According to r2SCAN, Na2PtO2 in Immm has a shear modulus of elasticity of 31.2 GPa, a Young modulus of 82.6 GPa, a Poisson coefficient of 0.33, a density of 6.71 g/cm^3, a B of 75.5 GPa and an elastic anisotropy index Aᵁ of 3.6.

At the r2SCAN+rVV10 level, Ga7Te10 in R32 shows a shear modulus of elasticity of 18 GPa and a Young modulus of 43 GPa.

At the r2SCAN+rVV10 level, La2SbTe in P4/mmm shows a shear modulus of elasticity of 32.2 GPa, a Young modulus of 82.0 GPa, a Poisson coefficient of 0.27, a density of 6.40 g/cm^3, a B of 59.8 GPa and an elastic anisotropy index Aᵁ of 2.4.

According to r2SCAN, SnNbS2 in P63/mmc has a shear modulus of elasticity of 32.4 GPa, a Young modulus of 85.2 GPa, a Poisson coefficient of 0.31, a density of 5.41 g/cm^3, a B of 76.5 GPa and an elastic anisotropy index Aᵁ of 4.2. In experiments on it, the density is 5.51 g/cm³ (X-ray density, X-ray powder diffraction).

At the r2SCAN level, Fe3Pt13 in Amm2 shows a shear modulus of elasticity of 69 GPa and a Young modulus of 189 GPa.

At the r2SCAN level, K2Na2VMo3O12 in Cc shows a shear modulus of elasticity of 26 GPa and a Young modulus of 67 GPa.

At the r2SCAN level, YFeRh4Ga2 in P4/mmm shows a shear modulus of elasticity of 68.3 GPa, a Young modulus of 182 GPa, a Poisson coefficient of 0.33, a density of 9.69 g/cm^3, a B of 177 GPa and an elastic anisotropy index Aᵁ of 0.29.

According to r2SCAN, 2H-BaNiO3 has a shear modulus of elasticity of 29 GPa and a Young modulus of 80 GPa.

At the r2SCAN level, Sc2ZrNiAu2Al3 in Amm2 shows a shear modulus of elasticity of 49.1 GPa, a Young modulus of 130 GPa, a Poisson coefficient of 0.33, a density of 7.50 g/cm^3, a B of 125 GPa and an elastic anisotropy index Aᵁ of 2.2.

According to r2SCAN+U, SrCrO(BO3) in Pnma has a shear modulus of elasticity of 68 GPa and a Young modulus of 174 GPa.

At the PBEsol level, Zr4TiSiSb2 in I4/mcm shows a shear modulus of elasticity of 68 GPa and a Young modulus of 174 GPa.

According to r2SCAN, Co3VSe4 in R3m has a shear modulus of elasticity of 22.7 GPa, a Young modulus of 56.7 GPa, a Poisson coefficient of 0.25, a density of 5.41 g/cm^3, a B of 37.7 GPa and an elastic anisotropy index Aᵁ of 0.06.